Computed values

| compound | symmetry | system | method | remark | enthalpy of formation [eV atom⁻¹] |
|---|---|---|---|---|---|
| MnNi₈Sc₃ | R3m | - | DFT-r2SCAN | - | -0.43 |
| In3AlP2As2 | C2 | - | DFT-HSE06 | - | -0.43 |
| Y3Al4Sn2 | P-62m | - | DFT-r2SCAN | - | -0.54 |
| Cu₂HgO₄Si | Pmn2₁ | - | DFT-PBEsol | - | -1.24 |
| C₇Hf₃Si₄ | R3m | - | r²SCAN+rVV10+SOC | - | -0.19 |
| Ag₂I₄Zn | I4̄ | - | r²SCAN+SOC | - | -0.61 |
| Au₃Y | Pmmn | - | RPBE | - | -0.72 |
| AlAuZn | P4/nmm | 3/3 SL | DFT (LDA) | doubtful: it includes the strain energy of another functional's geometry | -0.17 |
| Co₃Pt₁₂V | P4/mmm | - | DFT-r2SCAN | - | -0.23 |
| MgNi₁₄Ta | P4/mmm | - | DFT-r2SCAN | - | -0.07 |
| Al₃Hf₅Zr | P6₃/mcm | - | DFT-r2SCAN | - | -0.32 |
| Mn2TaO5 | Cmcm | - | r²SCAN+U | - | -2.50 |